Compound  Space group  Method  Result
LiSbO2  P2_1/c, #14  r²SCAN+rVV10  volume of the unit cell 473.3 Å³; number of formula units Z 8
MgBa2As2  Cmc2_1, #36  DFT (r2SCAN)  volume of the unit cell (Z = 4) 655.2 Å³
Cu4PtMg  F-43m, #216  MS1  volume of the unit cell 307.6 Å³; number of atoms in the cell 24; volume per atom 12.82 Å³
CeBaO3  Cmcm, #63  DFT (r2SCAN)  volume of the unit cell 342.0 Å³; number of atoms in the cell 20
NiNbHfSi3  Amm2, #38  MACE-MPA-0 (machine-learned potential)  volume of the unit cell (12 atoms) 184.5 Å³
Ge2IrO6  P-42_1m, #113  DFT (r2SCAN)  volume of the unit cell (Z = 8) 702.7 Å³; volume per atom 9.760 Å³
Zn3Au2Pt  P4/mmm, #123  PET-MAD-S 1.6 (machine-learned potential)  volume of the unit cell (Z = 1) 90.98 Å³
spinel Mg2GeO4  -  DFT (r2SCAN)  volume of the unit cell (Z = 8) 561.1 Å³